| compound | space group | functional | unit cell volume (Z = 4) [Å³] |
|---|---|---|---|
| Ca5Bi2Sb2 | Cmce | r2SCAN+rVV10 | 1116 |